yttrium metaborate in Ibam, no. 72 by r2SCAN -> strongest infrared line 1380 cm-1, strongest infrared line's intensity 2265 km/mol, total infrared intensity 10053 km/mol, highest polar longitudinal frequency 1544 cm-1
CaVO2 in R-3m, no. 166 by r2SCAN+U and HSE06 -> strongest infrared line 424 cm-1, strongest infrared line's intensity 1463 km/mol, total infrared intensity 2285 km/mol, highest polar longitudinal frequency 605 cm-1
Sr2ZnSbAs in Cmc21 by r2SCAN+rVV10 and r2SCAN -> strongest infrared line 154 cm-1, strongest infrared line's intensity 284 km/mol, total infrared intensity 1118 km/mol, highest polar longitudinal frequency 242 cm-1
Eu2BN2I in P2_1/m, no. 11 by r2SCAN and HSE06 -> strongest infrared line 1706 cm-1, strongest infrared line's intensity 1522 km/mol, total infrared intensity 4059 km/mol, highest polar longitudinal frequency 1757 cm-1
SrAsO3 in P1, no. 1 by r2SCAN -> strongest infrared line 694 cm-1, strongest infrared line's intensity 457 km/mol, total infrared intensity 2525 km/mol, highest polar longitudinal frequency 899 cm-1
Sr3CaSe4 in P4/mmm, no. 123 by r2SCAN+rVV10 and r2SCAN -> strongest infrared line 153 cm-1, strongest infrared line's intensity 619 km/mol, total infrared intensity 1773 km/mol, highest polar longitudinal frequency 234 cm-1
chromium(II) phosphate in P-1, no. 2 by r2SCAN+U and HSE06 -> strongest infrared line 1109 cm-1, strongest infrared line's intensity 1937 km/mol, total infrared intensity 8878 km/mol, highest polar longitudinal frequency 1208 cm-1
C10H12Nd2O14 in P-1, no. 2 by r2SCAN+rVV10 and r2SCAN -> strongest infrared line 3387 cm-1, strongest infrared line's intensity 3594 km/mol, total infrared intensity 21332 km/mol, highest polar longitudinal frequency 3485 cm-1